Task: estimate the r2SCAN result for CaCo4Si6 (space group I-42m).
Answer: ρλ figure of merit along the worst transport axis 54.6 ×10⁻¹⁶ Ω m²

Task: estimate the r2SCAN + spin-orbit coupling result for FeNi12Ge3 (space group P4/mmm).
Answer: spin magnetisation 0.43 T